Compound; Symmetry; Theory; Electronic permittivity by r2SCAN
scheelite-type lanthanum arsenate; -; DFT (r2SCAN); 3.74
triclinic Cs₆Ta₅ReOCl₄F₃₀; P1; DFT (r2SCAN); 2.31
rhombohedral Na₃TaSeS₃; R3c; DFT (r2SCAN); 4.51
monoclinic GaGeO₂(AsO₄); C2; DFT (r2SCAN); 2.85